According to r2SCAN+U, Cu2VO3(PO4) (Cm) has a distance between the nearest phosphorus and oxygen atoms of 1.52 Å, a distance between the nearest vanadium and oxygen atoms of 1.67 Å and a distance between the nearest copper and oxygen atoms of 1.89 Å. According to DFT (r2SCAN), RbTbP4O12 (P21/c, no. 14) has a distance between the nearest phosphorus and oxygen atoms of 1.48 Å, a distance between the nearest terbium and oxygen atoms of 2.30 Å and a distance between the nearest rubidium and oxygen atoms of 2.90 Å. According to r2SCAN+rVV10, C5H2N4 (Pca21, no. 29) has a distance between the nearest hydrogen and nitrogen atoms of 1.02 Å, a distance between the nearest carbon and nitrogen atoms of 1.15 Å and a C–C nearest-neighbor distance of 1.40 Å. According to r2SCAN+U+rVV10, CsMnPuCl6 (P312, no. 149) has a distance between the nearest manganese and chlorine atoms of 2.55 Å, a distance between the nearest plutonium and chlorine atoms of 2.72 Å and a distance between the nearest cesium and chlorine atoms of 3.43 Å. According to r2SCAN+rVV10, C14H16O8S (P21, no. 4) has a distance between the nearest hydrogen and oxygen atoms of 0.97 Å, a distance between the nearest carbon and hydrogen atoms of 1.08 Å, a distance between the nearest carbon and oxygen atoms of 1.20 Å, a C–C nearest-neighbor distance of 1.39 Å and a distance between the nearest oxygen and sulfur atoms of 1.43 Å. At the DFT (r2SCAN) level, CaFe2Ga9 (P6/mmm, no. 191) shows a distance between the nearest iron and gallium atoms of 2.30 Å and a distance between the nearest calcium and gallium atoms of 3.35 Å. According to r2SCAN+rVV10, Cs3ICl6 (Pbam, no. 55) has a distance between the nearest iodine and chlorine atoms of 2.52 Å, a Cl–Cl nearest-neighbor distance of 3.27 Å and a distance between the nearest cesium and chlorine atoms of 3.48 Å. According to DFT (r2SCAN), Sr2PdCu3Sn4 (P-4m2, no. 115) has a distance between the nearest copper and tin atoms of 2.61 Å, a distance between the nearest palladium and tin atoms of 2.65 Å and a distance between the nearest strontium and palladium atoms of 3.46 Å.